Crystal & Space group & Theory & Permittivity at 633 nm (ε1) & Permittivity at 633 nm (ε2) \\
\hline
Sc₆C₂NSe₃ & C2/m, #12 & r2SCAN meta-GGA & 13 & 5.9 \\
LiLa₂Ge₄Si₂ & Cmmm, #65 & r2SCAN meta-GGA & -5.3 & 16 \\
Y₆In₂CO & Fm-3m, #225 & r2SCAN meta-GGA & 6.8 & 25 \\
YPd₃Ag₂ & Cmmm, #65 & r2SCAN meta-GGA & 1.0 & 15 \\
LaPdGaN & P4/nmm, #129 & r2SCAN meta-GGA & 1.9 & 5.2 \\
Y₆Se₅S & C2/m, #12 & r2SCAN meta-GGA & -6.6 & 5.3 \\
Hf₆PtBi & Pm-3, #200 & r2SCAN meta-GGA & -13 & 30 \\
MnFeCo₂ & P4/mmm, #123 & r2SCAN meta-GGA & 3.2 & 23 \\
Sc₂HfZr & Pmm2, #25 & r2SCAN meta-GGA & -5.8 & 15 \\
Mn₂Ni₉Zn & P4/mmm, #123 & r2SCAN meta-GGA & -4.8 & 29 \\
LaPdAuAl₂ & P4/nmm, #129 & r2SCAN meta-GGA & -6.1 & 13 \\
Zr₂AlN & P6₃/mmc, #194 & r2SCAN meta-GGA & 6.2 & 17 \\